| compound | symmetry | theory | remark | result |
|---|---|---|---|---|
| YMgAl | P-62m | r2SCAN with spin–orbit coupling | The undoped crystal's own electrons and holes change the coefficient by 10 μV/K or more up to 10²¹ per cm³ at 300 K, up to 10²¹ at 600 K and up to 10²¹ at 900 K, and the second set's often at heavier doping and lower temperature too. Those values, of which some even have their sign reversed, hang on the overlap, and on giving electrons and holes the same relaxation time. r2SCAN can close a real gap. HSE06 gives these bands no gap | intrinsic conductivity normalised by the relaxation time τ at 300 K 67 ×10¹⁸ per Ω m s; intrinsic conductivity normalised by the relaxation time τ at 600 K 69 ×10¹⁸ per Ω m s; intrinsic conductivity normalised by the relaxation time τ at 900 K 74 ×10¹⁸ per Ω m s |
| CuIn4S8Sb | R3m | HSE06 with spin–orbit coupling | - | relaxation-time-normalized electrical conductivity of the undoped crystal parallel to the a axis at 300 K 0.0038 ×10¹⁸ per Ω m s; relaxation-time-normalized electrical conductivity of the undoped crystal parallel to the a axis at 600 K 0.27 ×10¹⁸ per Ω m s; relaxation-time-normalized electrical conductivity of the undoped crystal parallel to the a axis at 900 K 1.3 ×10¹⁸ per Ω m s; undoped electrical conductivity over relaxation time along the c axis at 300 K 0.0044 ×10¹⁸ per Ω m s; undoped electrical conductivity over relaxation time along the c axis at 600 K 0.32 ×10¹⁸ per Ω m s; undoped electrical conductivity over relaxation time along the c axis at 900 K 1.5 ×10¹⁸ per Ω m s |
| Al2Ca3P4 | C2/c | HSE06 with spin–orbit coupling | - | electrical conductivity per relaxation time σ/τ of the undoped material in its most conductive direction at 900 K 4.9e-05 ×10¹⁸ per Ω m s; second-largest principal value of intrinsic σ/τ at 900 K 2.1e-05 ×10¹⁸ per Ω m s; smallest eigenvalue of the σ/τ tensor at zero doping and 900 K 1.6e-05 ×10¹⁸ per Ω m s |
| bismuth(III) selenide | C2/m | r2SCAN with spin–orbit coupling | The undoped crystal's own electrons and holes change the coefficient by 10 μV/K or more up to 10¹⁹ per cm³ at 600 K and up to 10²⁰ at 900 K, and the second set's often at heavier doping and lower temperature too. Those values, of which some even have their sign reversed, hang on the gap, and on giving electrons and holes the same relaxation time. r2SCAN usually makes a gap too narrow. HSE06 gives these bands a gap of 0.57 eV | smallest eigenvalue of the σ/τ tensor at zero doping and 300 K 0.00079 ×10¹⁸ per Ω m s; smallest eigenvalue of the σ/τ tensor at zero doping and 600 K 0.091 ×10¹⁸ per Ω m s; smallest eigenvalue of the σ/τ tensor at zero doping and 900 K 0.56 ×10¹⁸ per Ω m s |
| Ba3Sr3Sb2N2 | P63/mmc | r2SCAN with spin–orbit coupling | The undoped crystal's own electrons and holes change the coefficient by 10 μV/K or more up to 10¹⁸ per cm³ at 900 K, and the second set's often at heavier doping and lower temperature too. Those values hang on the gap, and on giving electrons and holes the same relaxation time. r2SCAN usually makes a gap too narrow. HSE06 gives these bands a gap of 1.25 eV | intrinsic conductivity normalised by the relaxation time τ at 600 K 0.00041 ×10¹⁸ per Ω m s; intrinsic conductivity normalised by the relaxation time τ at 900 K 0.016 ×10¹⁸ per Ω m s |
| ordered Hg0.5Zn0.5O | R-3m | r2SCAN with spin–orbit coupling | The undoped crystal's own electrons and holes change the coefficient by 10 μV/K or more up to 10¹⁸ per cm³ at 900 K, and the second set's often at heavier doping and lower temperature too. Those values hang on the gap, and on giving electrons and holes the same relaxation time. r2SCAN usually makes a gap too narrow. HSE06 gives these bands a gap of 2.28 eV | intrinsic conductivity normalised by the relaxation time τ at 600 K 0.00027 ×10¹⁸ per Ω m s; intrinsic conductivity normalised by the relaxation time τ at 900 K 0.018 ×10¹⁸ per Ω m s |
| AgOP2Y2 | C2/m | HSE06 with spin–orbit coupling | - | intrinsic conductivity normalised by the relaxation time τ at 300 K 0.0029 ×10¹⁸ per Ω m s; intrinsic conductivity normalised by the relaxation time τ at 600 K 0.25 ×10¹⁸ per Ω m s; intrinsic conductivity normalised by the relaxation time τ at 900 K 1.4 ×10¹⁸ per Ω m s |
| Ag2O3 | Fdd2 | r2SCAN with spin–orbit coupling | The undoped crystal's own electrons and holes change the coefficient by 10 μV/K or more up to 10¹⁹ per cm³ at 600 K and up to 10²⁰ at 900 K, and the second set's often at heavier doping and lower temperature too. Those values, of which some even have their sign reversed, hang on the gap, and on giving electrons and holes the same relaxation time. r2SCAN usually makes a gap too narrow. HSE06 gives these bands a gap of 1.71 eV | intrinsic conductivity normalised by the relaxation time τ at 600 K 0.021 ×10¹⁸ per Ω m s; intrinsic conductivity normalised by the relaxation time τ at 900 K 0.34 ×10¹⁸ per Ω m s |